First-principles data

- ScTi$_3$Sb$_4$ (P-3m1): PET-MAD, harmonic, at constant volume, on a structure that the potential relaxed and DFT didn't harmonic heat capacity at 298 K by a learned potential 189.6 J/(mol K)
- Ga$_2$RuO$_6$ (Pbcn): PET-OMat, harmonic, at constant volume, on a structure that the potential relaxed and DFT didn't harmonic heat capacity at 298 K by a learned potential 171.9 J/(mol K)
- V$_3$Mo$_3$Si$_2$ (R32): a learned potential, harmonic, at constant volume, on a structure that the potential relaxed and DFT didn't harmonic heat capacity at 298 K by a learned potential 175.2 J/(mol K)
- Ag (C2221): a learned potential, harmonic, at constant volume, on a structure that the potential relaxed and DFT didn't harmonic heat capacity at 298 K by a learned potential 24.3 J/(mol K) [measured: Ag (Fm-3m): heat capacity 6 cal/(mol K) (293 K, Cp)]
- SrAu$_5$Al$_2$As (Pmmn): PET-MAD, harmonic, at constant volume, on a structure that the potential relaxed and DFT didn't harmonic heat capacity at 298 K by a learned potential 216.0 J/(mol K)
- CrHfO$_5$ (C222$_1$): PET-MAD, harmonic, at constant volume, on a structure that the potential relaxed and DFT didn't harmonic heat capacity at 298 K by a learned potential 126.0 J/(mol K)
- NSOF$_7$ (P1): a learned potential, harmonic, at constant volume, on a structure that the potential relaxed and DFT didn't harmonic heat capacity at 298 K by a learned potential 171 J/(mol K)
- CaMnHf$_2$Se$_6$ (C2/m): PET-OMat, harmonic, at constant volume, on a structure that the potential relaxed and DFT didn't harmonic heat capacity at 298 K by a learned potential 241 J/(mol K)
- Ga$_8$Si (P2/c): PET-MAD, harmonic, at constant volume, on a structure that the potential relaxed and DFT didn't harmonic heat capacity at 298 K by a learned potential 211.5 J/(mol K)
- MoPt$_3$P$_5$ (Pca2$_1$): PET-MAD, harmonic, at constant volume, on a structure that the potential relaxed and DFT didn't harmonic heat capacity at 298 K by a learned potential 195.3 J/(mol K)
- LaHf3As4 (P63/mmc): PET-MAD, harmonic, at constant volume, on a structure that the potential relaxed and DFT didn't harmonic heat capacity at 298 K by a learned potential 191.2 J/(mol K)
- Ba$_3$Ge$_2$P$_4$ (P2$_1$/c): a learned potential, harmonic, at constant volume, without any electrons' part, on a structure that the potential relaxed and DFT didn't harmonic heat capacity at 298 K by a learned potential 208.8 J/(mol K)
- Ca$_3$Ag$_6$Sn$_5$ (Immm), element: Ca: a learned potential, harmonic, at constant volume, without any electrons' part, on a structure that the potential relaxed and DFT didn't harmonic heat capacity at 298 K by a learned potential 340 J/(mol K)
- YGa$_3$O$_6$ (P4$_2$/nmc): PET-MAD, harmonic, at constant volume, on a structure that the potential relaxed and DFT didn't harmonic heat capacity at 298 K by a learned potential 190 J/(mol K)
- LaYMo$_2$N$_6$ (C2/c): PET-MAD, harmonic, at constant volume, on a structure that the potential relaxed and DFT didn't harmonic heat capacity at 298 K by a learned potential 189 J/(mol K)
- Ru2Be17 (R-3m): a learned potential, harmonic, at constant volume, on a structure that the potential relaxed and DFT didn't harmonic heat capacity at 298 K by a learned potential 300 J/(mol K)
- Hf3WN6 (Ibca): PET-MAD, harmonic, at constant volume, on a structure that the potential relaxed and DFT didn't harmonic heat capacity at 298 K by a learned potential 185 J/(mol K)
- Sm$_2$NiO$_4$ (P4$_2$/ncm), element: O: a learned potential, harmonic, at constant volume, without any electrons' part, on a structure that the potential relaxed and DFT didn't harmonic heat capacity at 298 K by a learned potential 144.2 J/(mol K)
- CaTi$_2$O$_5$ (C2/c): a learned potential, harmonic, at constant volume, without any electrons' part, on a structure that the potential relaxed and DFT didn't harmonic heat capacity at 298 K by a learned potential 148.0 J/(mol K)
- YPdRuO$_6$ (P2$_1$/m): a learned potential, harmonic, at constant volume, without any electrons' part, on a structure that the potential relaxed and DFT didn't harmonic heat capacity at 298 K by a learned potential 167.4 J/(mol K)
- monoclinic tungsten(VI) oxide (WO3) (P2$_1$/c): a learned potential, harmonic, at constant volume, on a structure that the potential relaxed and DFT didn't harmonic heat capacity at 298 K by a learned potential 71.6 J/(mol K) [measured: heat capacity 73.76 J/(mol K) (298 K)]
- Nb$_2$GeSi$_2$As (P4mm): a learned potential, harmonic, at constant volume, on a structure that the potential relaxed and DFT didn't harmonic heat capacity at 298 K by a learned potential 132.0 J/(mol K)
- RbAuPb2 (Cmcm), element: Au: a learned potential, harmonic, at constant volume, on a structure that the potential relaxed and DFT didn't harmonic heat capacity at 298 K by a learned potential 98.8 J/(mol K)
- GeO2 (I-43m): a learned potential, harmonic, at constant volume, without any electrons' part, on a structure that the potential relaxed and DFT didn't harmonic heat capacity at 298 K by a learned potential 51.3 J/(mol K) [measured: GeO2 (phase not stated): heat capacity 52.1 J/(mol K) (298 K)]